chromium(III) nitride (CrN) (I4/m, #87)
functional: PBEsol+DMFT
electronic specific-heat coefficient γ: 6.848 mJ/(mol K²)

In3PdRu2Sc3 (P-62m, #189)
functional: PBEsol+DMFT
electronic specific-heat coefficient γ: 18.774 mJ/(mol K²)

BaFeP (P4/nmm), (100) surface, 11.4 Å film
functional: PBEsol+DMFT
electronic specific-heat coefficient γ: 12.567 mJ/(mol K²)

ZnPdLa2As2O2 (P-4m2, #115), [100] axis strained uniaxially by +1.6%
functional: PBEsol+DMFT
electronic specific-heat coefficient γ: 9.712 mJ/(mol K²)

ordered W0.8Mo0.2 (C2/m, #12)
functional: PBEsol+DMFT
electronic specific-heat coefficient γ: 1.111 mJ/(mol K²)

Co2Sc2Mg (Immm, #71), at p = 1.5 GPa
functional: PBEsol+DMFT
electronic specific-heat coefficient γ: 10.330 mJ/(mol K²)

Ni2HfSi2 (Fmmm, #69)
functional: PBEsol+DMFT
electronic specific-heat coefficient γ: 5.675 mJ/(mol K²)

CaNi3Al2 (P6/mmm)
functional: PBEsol+DMFT
electronic specific-heat coefficient γ: 6.294 mJ/(mol K²)

InAuNi2 (Pm-3m, #221)
functional: PBEsol+DMFT
electronic specific-heat coefficient γ: 8.116 mJ/(mol K²)

Co3Si (P63/mmc)
functional: PBEsol+DMFT
electronic specific-heat coefficient γ: 18.960 mJ/(mol K²)

CoTi6S2 (P-62m, #189)
functional: PBEsol+DMFT
electronic specific-heat coefficient γ: 16.794 mJ/(mol K²)

MoNb5 (Cmmm, #65)
functional: PBEsol+DMFT
electronic specific-heat coefficient γ: 17.604 mJ/(mol K²)

cobalt monoboride (CoB) (Pnma, #62)
functional: PBEsol+DMFT
electronic specific-heat coefficient γ: 0.620 mJ/(mol K²)
experiment: Sommerfeld coefficient 0.66 mJ/(mol K²)

HfWNb2C4 (Pmmm)
functional: PBEsol+DMFT
electronic specific-heat coefficient γ: 6.096 mJ/(mol K²)

nickel subselenide (Ni3Se2) (Cmcm, #63)
functional: PBEsol+DMFT
electronic specific-heat coefficient γ: 13.415 mJ/(mol K²)

Zr4MoN4 (I4/m), -1.5% biaxial strain in the (001) plane
functional: PBEsol+DMFT
electronic specific-heat coefficient γ: 4.707 mJ/(mol K²)